{"compound": "CoZn", "space_group": "Pmma", "method": "r²SCAN", "field gradient Vzz (Co) [×10²¹ V/m²]": -3.97, "field gradient's asymmetry (Co)": 0.91, "quadrupole coupling size (Co) [MHz]": 40.3, "highest NQR line (Co) [MHz]": 7.87, "field gradient Vzz (Zn) [×10²¹ V/m²]": -2.13, "field gradient's asymmetry (Zn)": 0.90}
{"compound": "rhombohedral K₃Au₃Bi₂", "space_group": "R-3m", "method": "r2SCAN+rVV10", "energy above hull [meV/atom]": 0.0, "cohesive energy [eV/atom]": 2.82, "density [g/cm³]": 7.78, "formation energy with spin-orbit coupling [eV/atom]": -0.379}